Ba2SrB18 [P4/mmm, No. 123], temperature: 1600 by PET-MAD => CTE anisotropy Δα (max − min over a, b and c) between 300 K and 1600 K, from MD using a universal MLIP 0.3 ppm/°C